r2SCAN meta-GGA predicts that the (001) facet of TiTaC<sub>2</sub> [P4/mmm] (top layer TiC, then TaC and, on the other side, top layer TaC, then TiC) has a surface energy γ̄ (mean of top and bottom surfaces) of 1.74 J m⁻² and a mean tensile surface stress τ (in-plane average) of 3.8 N/m.

r2SCAN shifted to the HSE06 gap gives Mg<sub>2</sub>InCr<sub>3</sub>S<sub>8</sub> [R-3m] a theoretical E<sub>onset</sub> − E<sub>g</sub> of 0.11 eV, an optical absorption edge at 10 μm⁻¹ (direct transitions only) of 2.95 eV, a direct optical absorption coefficient α at λ = 589 nm of 0.00 per μm and an ideal solar cell efficiency η (thickness L = 0.5 μm, direct absorption) of 6.9 %.

r2SCAN meta-GGA gives SrPd<sub>4</sub>Bi [F-43m] a mean Bader effective charge Q<sub>B</sub> of Sr of 1.34 e, a mean Bader effective charge Q<sub>B</sub> of Pd of -0.39 e and a mean Bader effective charge Q<sub>B</sub> of Bi of 0.23 e.

HSE06 hybrid DFT gives Si<sub>Ga</sub>-V<sub>Ga</sub> in GaN a binding energy for Si<sub>Ga</sub><sup>+1</sup> + V<sub>Ga</sub><sup>0</sup> ⇌ (Si<sub>Ga</sub>–V<sub>Ga</sub>)<sup>+1</sup> (isolated defects minus complex) of 0.46 eV, a binding energy for Si<sub>Ga</sub><sup>+1</sup> + V<sub>Ga</sub><sup>-1</sup> ⇌ (Si<sub>Ga</sub>–V<sub>Ga</sub>)<sup>0</sup> (isolated defects minus complex) of 0.94 eV, a binding energy for Si<sub>Ga</sub><sup>+1</sup> + V<sub>Ga</sub><sup>-2</sup> ⇌ (Si<sub>Ga</sub>–V<sub>Ga</sub>)<sup>-1</sup> (isolated defects minus complex) of 1.29 eV and a binding energy for Si<sub>Ga</sub><sup>+1</sup> + V<sub>Ga</sub><sup>-3</sup> ⇌ (Si<sub>Ga</sub>–V<sub>Ga</sub>)<sup>-2</sup> (isolated defects minus complex) of 1.65 eV.

r2SCAN meta-GGA predicts that LaAg<sub>9</sub>Zn<sub>3</sub> [C2/m] has an elastic modulus c<sub>46</sub> of -0.3 GPa.

r2SCAN meta-GGA gives YSi<sub>3</sub> [I4/mmm] a magnetic moment of 0.00 Bohr magnetons per atom.

r2SCAN meta-GGA predicts that MgIn<sub>2</sub>S<sub>4</sub> [Fd-3m] has a B/G ratio of 2.63, a v<sub>l</sub> of 5.20 km/s, a shear-wave speed c<sub>s</sub> of 2.61 km/s, an average sound velocity of 2.93 km/s, a Debye temperature θ<sub>D</sub> of 309 K and a minimum lattice thermal conductivity of 0.73 W m-1 K-1.

r2SCAN meta-GGA predicts that KPtNpS<sub>3</sub> [Cmcm] has a g(E<sub>F</sub>) of 0.31 per eV per atom.

HSE06 hybrid DFT gives RuZn [P4/nmm] a theoretical energy gap of 0.00 eV.

HSE06 hybrid DFT predicts that TiSnO<sub>4</sub> [P-42<sub>1</sub>m] has a theoretical smallest direct band-gap energy E<sub>g</sub>,dir of 3.49 eV.

r2SCAN shifted to the HSE06 gap + SOC predicts that KPb<sub>2</sub>(CO<sub>3</sub>)<sub>2</sub>F [P6<sub>3</sub>/mmc] has an optical absorption edge at 1 μm⁻¹ (direct transitions only) of 4.78 eV, a theoretical E<sub>onset</sub> − E<sub>g</sub> of 0.65 eV, an optical absorption edge at 10 μm⁻¹ (direct transitions only) of 4.90 eV, a direct optical absorption coefficient α at λ = 589 nm of 0.00 per μm and an ideal solar cell efficiency η (thickness L = 0.5 μm, direct absorption) of 0.0 %.

SevenNet-l3i5 (machine-learned potential) gives ordered Cd<sub>2</sub>PdGa<sub>0.5</sub>Al<sub>0.5</sub> [P-6m2] a formation energy per atom of -0.32 eV atom⁻¹.

r2SCAN meta-GGA gives Sr3Mg4Ga4 [Immm] an imaginary part of the dielectric constant due to interband transitions at 3 eV of 11 and an imaginary part of the dielectric constant due to interband transitions at 5 eV of 3.5.

HSE06 hybrid DFT predicts that TaPdGeSi [Pmn2<sub>1</sub>] has a formation energy per atom of -0.31 eV atom⁻¹.

r2SCAN+U gives ScCrO<sub>4</sub> [C222<sub>1</sub>] a theoretical smallest direct band-gap energy E<sub>g</sub>,dir of 0.44 eV.

r2SCAN+U gives α-Ni<sub>2</sub>P<sub>2</sub>O<sub>7</sub> a one-dimensional rms displacement of Ni atoms at 298 K of 0.071 angstrom, a one-dimensional rms displacement of P atoms at 298 K of 0.062 angstrom and a one-dimensional rms displacement of O atoms at 298 K of 0.086 angstrom.